Simulation summary

PET-OMat-S (machine-learned potential) run on rhombohedral Bi2 Zr3 in R-3m, #166, lattice parameters set to Ti3Bi2 values finished: wavenumber of the lowest-lying optical phonon at the Brillouin zone centre (negative if imaginary) = 44.97 cm^-1
r2SCAN meta-GGA run on rhombohedral As3 Bi2 Ga3 In2 in R3m, #160 finished: wavenumber of the lowest-lying optical phonon at the Brillouin zone centre (negative if imaginary) = 22.43 cm^-1
phonons alone in PBEsol, with the spins held in order, at 300 K run on inverse Heusler Fe2CoSi finished: phonon-limited electrical resistivity at 300 K = 10.27 uOhm cm, electron mean free path due to electron-phonon scattering at 300 K = 15.5 nm
DFT (PBEsol) run on monoclinic C2 Si1 V1 W2 in Cm, #8 finished: wavenumber of the lowest-lying optical phonon at the Brillouin zone centre (negative if imaginary) = 152.1 cm^-1, electron-phonon coupling parameter = 0.838, electron mean free path λ (300 K) = 1.679 nm